First-principles data

Compound	Space group	System	Theory	Result
CaYSeS	R3m	+3.6% shear, axes [0001] and [1-100]	r2SCAN	mean distance to the nearest neighbour 2.780 Å; shortest distance from Se to its first shell of neighbours 2.846 Å; longest distance from Se to its first shell of neighbours 2.958 Å
InSbTe4(100) slab	C2/m	11.1 Å thick layer	PBEsol	mean distance to the nearest neighbour 2.945 Å; distance between the film's outermost nuclei 8.827 Å; shortest distance between two atoms 2.905 Å
NaTlO2(101) slab	I4_1/amd	8.5 Å thick layer	HSE06	mean distance to the nearest neighbour 2.146 Å; distance between the film's outermost nuclei 7.401 Å; shortest distance between two atoms 2.035 Å
Ta5Ge	Cmmm	on the lattice of Ta5Sn	r2SCAN	mean distance to the nearest neighbour 2.848 Å; mean distance from the Ge site to its 14 nearest neighbours 3.061 Å
cubic indium nitride	-	+2.4% biaxial strain parallel to (001), zero out-of-plane strain	r2SCAN	mean distance to the nearest neighbour 2.202 Å; shortest distance from N to its first shell of neighbours 2.202 Å; longest distance from N to its first shell of neighbours 2.202 Å
AuAg4Al(010) slab	Cmmm	6.3 Å thick layer	r2SCAN	mean distance to the nearest neighbour 2.818 Å; distance between the film's outermost nuclei 4.127 Å; shortest distance between two atoms 2.818 Å
VSn4S10	P-3m1	on the lattice of VSn4Se10	rVV10	mean distance to the nearest neighbour 2.637 Å; mean distance from the S site to its 3 nearest neighbours 2.637 Å
Mg2CuSn	P4/mmm	on the lattice of Mg2AuSn	r2SCAN	mean distance to the nearest neighbour 2.896 Å; mean distance from the Cu site to its 8 nearest neighbours 2.779 Å
Sn5HgSe6(010) slab	C2/m	18.8 Å thick layer	PBEsol	mean distance to the nearest neighbour 2.828 Å; distance between the film's outermost nuclei 16.55 Å; shortest distance between two atoms 2.714 Å
ordered InSe0.5S0.5(100) slab	P2/m	9.3 Å thick layer	PBEsol	mean distance to the nearest neighbour 2.595 Å; distance between the film's outermost nuclei 9.085 Å; shortest distance between two atoms 2.538 Å
Bi2Sb2S3Te3	R-3m	+6.75% shear, axes [1-100] and [0001]	r2SCAN+D3(BJ)	mean distance to the nearest neighbour 2.878 Å; shortest distance from Te to its first shell of neighbours 2.940 Å; longest distance from Te to its first shell of neighbours 3.143 Å
Ag4Li2InGa	Cmmm	fixed Ag4Zn2InGa cell	r2SCAN	mean distance to the nearest neighbour 2.855 Å; mean distance from the Li site to its 12 nearest neighbours 2.890 Å
zinc metagermanate(001) slab	Pnma	5.0 Å thick layer	HSE06	mean distance to the nearest neighbour 1.848 Å; distance between the film's outermost nuclei 4.173 Å; shortest distance between two atoms 1.749 Å
W2Pt4Ni3	-	(100) film, about 8 Å thick (on the ordered crystal's own axes), with Co for the outermost Ni	PBEsol	mean distance to the nearest neighbour 2.522 Å; height between the outermost atoms 6.624 Å; distance from a replaced site to the nearest atom of the rest of the film 2.474 Å
Sr5Ca(010) slab	Pmmn	18.7 Å thick layer	r2SCAN	mean distance to the nearest neighbour 4.109 Å; distance between the film's outermost nuclei 16.61 Å; shortest distance between two atoms 4.064 Å
Ta2NiSi3	Fmmm	fixed Zr2NiSi3 cell	r2SCAN	mean distance to the nearest neighbour 2.365 Å; mean distance from the Ta site to its 12 nearest neighbours 2.897 Å
Fr3RbNa2BiAs	P3m1	fixed Cs3RbNa2BiAs cell	r2SCAN	mean distance to the nearest neighbour 3.547 Å; mean distance from the Fr site to its 11 nearest neighbours 3.949 Å
Mg4ZnGa	P4/mmm	+3% uniaxial deformation along [100], cell otherwise fixed	r2SCAN	mean distance to the nearest neighbour 2.871 Å; shortest distance from Zn to its first shell of neighbours 2.855 Å; longest distance from Zn to its first shell of neighbours 2.855 Å
Cu3C	R-3c	on the lattice of Ni3C	r2SCAN	mean distance to the nearest neighbour 1.885 Å; mean distance from the Cu site to its 2 nearest neighbours 1.885 Å
Ni4Cu3Zn(100) slab	I4/mmm	4.0 Å thick layer	r2SCAN	mean distance to the nearest neighbour 2.390 Å; distance between the film's outermost nuclei 2.831 Å; shortest distance between two atoms 2.363 Å
Sn4SSe3	R-3m	on the lattice of Pb4SSe3	PBEsol	mean distance to the nearest neighbour 3.015 Å; mean distance from the Sn site to its 6 nearest neighbours 3.026 Å
FePtNi4	Cmmm	+4.5% biaxial strain parallel to (100), zero out-of-plane strain	r2SCAN	mean distance to the nearest neighbour 2.563 Å; shortest distance from Ni to its first shell of neighbours 2.499 Å; longest distance from Ni to its first shell of neighbours 2.704 Å
CaPt3P(100) slab	I4mm	4.0 Å thick layer	r2SCAN	mean distance to the nearest neighbour 2.372 Å; distance between the film's outermost nuclei 3.794 Å; shortest distance between two atoms 2.226 Å
BaSrCuGe(11-20) slab	R3m	4.3 Å thick layer	r2SCAN	mean distance to the nearest neighbour 2.713 Å; distance between the film's outermost nuclei 2.584 Å; shortest distance between two atoms 2.369 Å